- zinc monoselenide, Al-vacancy pair (Al_Zn–V_Se): HSE06 association energy for Al_Zn⁺ + V_Se²⁺ ⇌ (Al_Zn-V_Se)³⁺ (positive = bound) -1.38 eV, association energy for Al_Zn⁺ + V_Se⁰ ⇌ (Al_Zn-V_Se)⁺ (positive = bound) -0.06 eV
- low quartz (silicon(IV) oxide), Zr-F pair (Zr_Si–Fᵢ): HSE06 (remark: Zr_Si–F_i(+1) can rearrange into a lower defect; Zr_Si–F_i can rearrange into a lower defect; the host may rearrange around Zr_Si–F_i(+1); F_i(+1) can rearrange into a lower defect; F_i can rearrange into a lower defect) association energy for Zr_Si⁰ + Fᵢ⁺ ⇌ (Zr_Si-Fᵢ)⁺ (positive = bound) 0.82 eV